First-principles data

- NaPbYCl6 in P-31c: r²SCAN+rVV10 shifted to the HSE06 gap refractive index extrapolated to infinite wavelength 1.83, ε_∞ 3.35, index of refraction at 589 nm 1.87, birefringence in the long-wavelength limit 0.017, birefringence at 589 nm 0.017, V_d 27
- KGeNbO5 in C2/c: r²SCAN shifted to the HSE06 gap refractive index extrapolated to infinite wavelength 1.96, ε_∞ 3.84, index of refraction at 589 nm 2.01, birefringence in the long-wavelength limit 0.129, birefringence at 589 nm 0.150, V_d 25
- Cu3MgMn4O12 in Im-3: r²SCAN+U shifted to the HSE06 gap refractive index extrapolated to infinite wavelength 2.77, ε_∞ 7.67, index of refraction at 589 nm 3.19, direct-transition absorption onset at α = 1 × 10⁴ cm⁻¹ 2.18 eV, theoretical energy difference ΔE (absorption onset minus band gap) 0.82 eV, direct-transition absorption onset at α = 10 × 10⁴ cm⁻¹ 2.75 eV
- ZnSnSi2O6 in C2/c: r²SCAN shifted to the HSE06 gap refractive index extrapolated to infinite wavelength 1.82, ε_∞ 3.33, index of refraction at 589 nm 1.87, birefringence in the long-wavelength limit 0.093, birefringence at 589 nm 0.110, V_d 25
- NaAgPbBr4 in Imma: r²SCAN shifted to the HSE06 gap with spin–orbit coupling refractive index extrapolated to infinite wavelength 2.04, ε_∞ 4.15, index of refraction at 589 nm 2.14, birefringence in the long-wavelength limit 0.039, birefringence at 589 nm 0.040, V_d 13
- Ba3Y2F12 in P4/mbm: r²SCAN shifted to the HSE06 gap refractive index extrapolated to infinite wavelength 1.54, ε_∞ 2.36, index of refraction at 589 nm 1.55, birefringence in the long-wavelength limit 0.010, birefringence at 589 nm 0.010, V_d 96
- Yb4Ge3O9F6 in Cmcm: r²SCAN shifted to the HSE06 gap refractive index extrapolated to infinite wavelength 1.66, ε_∞ 2.76, index of refraction at 589 nm 1.67, birefringence in the long-wavelength limit 0.041, birefringence at 589 nm 0.044, V_d 70
- Rb2TeSe4 in C2/m: r²SCAN+rVV10 shifted to the HSE06 gap refractive index extrapolated to infinite wavelength 2.76, ε_∞ 7.61, index of refraction at 589 nm 3.49, birefringence in the long-wavelength limit 0.449, birefringence at 589 nm 0.453, direct-transition absorption onset at α = 1 × 10⁴ cm⁻¹ 1.79 eV